Calculations on hole carriers in KLaGeS₄ in #4 with r²SCAN + spin-orbit coupling yield a S (900 K, doping 1e+18 cm⁻³) of 681 μV/K, a S (900 K, doping 1e+19 cm⁻³) of 483 μV/K, a S (900 K, doping 1e+20 cm⁻³) of 285 μV/K and a S (900 K, doping 1e+21 cm⁻³) of 98 μV/K. With r2SCAN, we obtain for ScHfZn₃ in #63 an unscreened free-electron (Drude) plasma energy of 3.90 eV, a minimum unscreened plasma energy over polarizations of 2.22 eV, a lowest plasmon frequency of 14.49 eV, a −ε1/ε2 at 633 nm of 0.36, a solar absorptance of an opaque sample of 42 % and a daylight transmittance of a 10 nm film of 38 %. Calculations on the (111) surface of Au2ZrAl in Fm-3m (ending in half a plane of Al over Au) with r2SCAN yield a surface energy σ of 1.3 J m⁻². Calculations on LiYAuAl in F-43m with PBEsol yield a lowest optical phonon frequency at Γ (imaginary shown as negative) of 142.5 cm^-1 and an optical birefringence (extraordinary minus ordinary) of 0.000. Calculations on Co₃Ni in #221 with r2SCAN yield an avg. Bader vol. (Co) of 10.6 Å³ and an avg. Bader vol. (Ni) of 11.0 Å³. Calculations on O vacancy in TaOI2 in C2/m (in equilibrium with the phases into which the crystal would decompose) with r²SCAN+rVV10 with HSE06 band edges yield an energy of defect formation with the Fermi level at the gap centre of 1.96 eV. Calculations on the (110) surface of CaLa2Sb2 in I4/mmm with r²SCAN+rVV10 yield a surface energy σ of 0.6 J m⁻². Calculations on CaAgAuIn in #216 with r2SCAN yield an unscreened free-electron (Drude) plasma energy of 6.50 eV, a lowest plasmon frequency of 3.78 eV, a spectral width of the transmission window above the plasmon of 0.00 eV, a −ε1/ε2 at 633 nm of 2.3, a solar absorptance of an opaque sample of 21 % and a daylight transmittance of a 10 nm film of 39 %. With r²SCAN + spin-orbit coupling, we obtain for In3AlF6 in Fmmm (remark: The undoped crystal's own electrons and holes change the coefficient by 10 μV/K or more up to 10¹⁸ per cm³ at 900 K, and the second set's often at heavier doping and lower temperature too. Those values hang on the gap, and on giving electrons and holes the same relaxation time. r2SCAN usually makes a gap too narrow. HSE06 gives these bands a gap of 1.75 eV) a Seebeck coefficient α at 600 K without doping of -299 μV/K and a Seebeck coefficient α at 900 K without doping of -260 μV/K. With r2SCAN, we obtain for Sc₆Co₂Ru in #71 an avg. Bader vol. (Sc) of 14.1 Å³, an avg. Bader vol. (Co) of 24.3 Å³ and an avg. Bader vol. (Ru) of 35.9 Å³. With r2SCAN, we obtain for Ti2FeRu4RhB2 in P2/m a magnetisation μ0M of 0.021 T and a spin polarization at EF of 4 %. Experimentally, Ti2FeRu4RhB2 (P4/mbm) has a saturation moment per atom of 0.06 μB. With r2SCAN, we obtain for Li3PuS4 in P2/c a hull distance of 88 meV per atom, an E_coh per atom of 3.93 eV atom⁻¹, a density ρ of 4.32 g/cm3 and a formation energy with SOC of -1.487 eV atom⁻¹.